Computed values

1. Pd3Sn [Fm-3m], on the lattice of Ni3Sn: PBEsol+DMFT γel 2.976 mJ/(mol K²)
2. Sc3Pt5 [Cmmm]: r2SCAN ΔE_hull 30 meV/atom, cohesive energy per atom 6.27 eV atom⁻¹, Fermi-level density of states 0.45 per eV per atom, γ_bare 8.48 mJ/(mol K²), calculated density 13.8 g/cm³, energy of formation including the spin-orbit interaction -1.180 eV atom⁻¹
3. TiNb2C3 [P-3m1], double counting: fixed, bands: r2scan, kelvin: 600: r2SCAN+DMFT at 600 K with a fixed double counting share of the density of states projected onto magnetic ions at the poorer gap edge in dynamical mean-field theory (0 if there is no gap or a wide band sets it) 0.00 %, electronic heat capacity coefficient by DMFT 4.62 mJ/(mol K²)
4. Ti3Se2 [I4/mmm]: PBEsol+DMFT γel 5.745 mJ/(mol K²)
5. CaY3Te4 [Cmmm]: r2SCAN+rVV10 ΔE_hull 35 meV/atom, cohesive energy per atom 4.79 eV atom⁻¹, Fermi-level density of states 0.51 per eV per atom, γ_bare 9.60 mJ/(mol K²), calculated density 5.77 g/cm³, energy of formation including the spin-orbit interaction -1.621 eV atom⁻¹
6. SrAu5Si2 [Immm]: r2SCAN ΔE_hull 23 meV/atom, cohesive energy per atom 3.89 eV atom⁻¹, Fermi-level density of states 0.29 per eV per atom, γ_bare 5.52 mJ/(mol K²), calculated density 11.92 g/cm³, energy of formation including the spin-orbit interaction -0.375 eV atom⁻¹
7. SrAs2P [C2/m]: r2SCAN ΔE_hull 11 meV/atom, cohesive energy per atom 3.47 eV atom⁻¹, Fermi-level density of states 0.014 per eV per atom, γ_bare 0.12 mJ/(mol K²), calculated density 4.56 g/cm³
8. Ta3Pd [Pm-3n]: PBEsol+DMFT γel 8.196 mJ/(mol K²)
9. CuHgMn2O6 [C2/m]: harmonic phonons (r2SCAN+U, with PBEsol+U's Born charges) lattice vibrational entropy at 298 K from r²SCAN+U harmonic phonons 183 J/(mol K), CV at 298 K (harmonic, r²SCAN+U) 183 J/(mol K), minimum phonon frequency over cell-doubling q-points calculated with r2SCAN+U (negative values indicate imaginary modes) 18 1/cm, first phononic bandgap edge ratio f_upper/f_lower from r2SCAN+U (1 when there is no gap) 1, max. phonon frequency at q = 0 (r2SCAN+U, without NAC) 693 1/cm, frequency of the most unstable phonon mode from r²SCAN+U (negative, or 0 if all modes are stable) 0 1/cm
10. Cu2Cr3HfS8 [Pmna]: r2SCAN phonon entropy at 50 K 28 J/(mol K), phonon entropy at 100 K 101 J/(mol K), phonon entropy at 200 K 255 J/(mol K), phonon entropy at 298 K 372 J/(mol K), phonon entropy at 600 K 602 J/(mol K), phonon entropy at 1000 K 777 J/(mol K)
11. KRbCo4Se4 [Cmmm]: PBEsol+DMFT γel 79.01 mJ/(mol K²)
12. KMn(CO3)F [P-6c2]: r2SCAN+U heat capacity at 50 K and constant volume 33.6 J/(mol K), heat capacity at 100 K and constant volume 73.5 J/(mol K), heat capacity at 200 K and constant volume 109.2 J/(mol K), heat capacity at 298 K and constant volume 126.0 J/(mol K), heat capacity at 600 K and constant volume 152.6 J/(mol K), heat capacity at 1000 K and constant volume 164.5 J/(mol K)
13. Ti4TaC5 [I4/m]: r2SCAN, harmonic, at constant volume r2SCAN harmonic phonon heat capacity at 298 K 172 J/(mol K)
14. TiAu4Zn [C2/m]: r2SCAN ΔE_hull 13 meV/atom, cohesive energy per atom 3.63 eV atom⁻¹, Fermi-level density of states 0.35 per eV per atom, γ_bare 4.98 mJ/(mol K²), calculated density 14.99 g/cm³, energy of formation including the spin-orbit interaction -0.342 eV atom⁻¹
15. Ta4Ru5Zn [P4/mmm]: r2SCAN ΔE_hull 46 meV/atom, cohesive energy per atom 6.89 eV atom⁻¹, Fermi-level density of states 0.62 per eV per atom, γ_bare 14.5 mJ/(mol K²), calculated density 14.05 g/cm³, energy of formation including the spin-orbit interaction -0.420 eV atom⁻¹
16. CoAg7 [Fm-3m]: PBEsol+DMFT (remark: not the ground state) γel 5.800 mJ/(mol K²)
17. In(SeO3)(OH) [P-1]: r2SCAN phonon entropy at 50 K 14.0 J/(mol K), phonon entropy at 100 K 42.7 J/(mol K), phonon entropy at 200 K 97.3 J/(mol K), phonon entropy at 298 K 142.1 J/(mol K), phonon entropy at 600 K 238.7 J/(mol K), phonon entropy at 1000 K 319.2 J/(mol K)
18. MgTiIr2 [Fm-3m]: PET-OMAD-S (machine-learned potential) wavenumber of the lowest-lying optical phonon at the Brillouin zone centre (negative if imaginary) 165.6 1/cm, mean linear thermal expansivity at 300 K 7.964 10⁻⁶/K, Grüneisen γ(300 K) 1.867, heat capacity at 300 K under constant pressure 91.44 J/(mol K), entropy at 298.15 K 113.36 J/(mol K)
19. Ba2CaYSe4 [P2/m]: r2SCAN+rVV10 ΔE_hull 24 meV/atom, cohesive energy per atom 5.00 eV atom⁻¹, Fermi-level density of states 0.25 per eV per atom, γ_bare 4.64 mJ/(mol K²), calculated density 5.07 g/cm³
20. Cu11Mn13O32 [C2/m]: r2SCAN+U ΔE_hull 20 meV/atom, Fermi-level density of states 0.25 per eV per atom, γ_bare 33.0 mJ/(mol K²), calculated density 5.53 g/cm³
21. LaAu [Cmcm]: r2SCAN phonon entropy at 50 K 22.0 J/(mol K), phonon entropy at 100 K 49.6 J/(mol K), phonon entropy at 200 K 82.0 J/(mol K), phonon entropy at 298 K 101.6 J/(mol K), phonon entropy at 600 K 136.2 J/(mol K), phonon entropy at 1000 K 161.6 J/(mol K)
22. Zr2As [Pnma]: r2SCAN ΔE_hull 11 meV/atom, cohesive energy per atom 5.79 eV atom⁻¹, Fermi-level density of states 0.72 per eV per atom, γ_bare 5.07 mJ/(mol K²), calculated density 7.15 g/cm³
23. RbSO2F [P21/m]: r2SCAN heat capacity at 50 K and constant volume 45.5 J/(mol K), heat capacity at 100 K and constant volume 68.0 J/(mol K), heat capacity at 200 K and constant volume 87.5 J/(mol K), heat capacity at 298 K and constant volume 98.5 J/(mol K), heat capacity at 600 K and constant volume 114.0 J/(mol K), heat capacity at 1000 K and constant volume 120.0 J/(mol K)
24. Ta2Fe [I4/mmm]: r2SCAN ΔE_hull 24 meV/atom, cohesive energy per atom 6.90 eV atom⁻¹, Fermi-level density of states 0.39 per eV per atom, γ_bare 2.76 mJ/(mol K²), calculated density 14.67 g/cm³, energy of formation including the spin-orbit interaction -0.055 eV atom⁻¹